Computed values

compound & space group & theory & result \\
\hline
In$_{3}$Al$_{2}$Sb$_{5}$ & Cm & DFT (PBEsol) & unit cell volume 648.4 Å³; number of atoms in the cell 20; volume per atom 32.42 Å³ \\
IrCu8 & I4/mmm & DFT (PBEsol) & unit-cell volume (18 atoms) 210.3 Å³ \\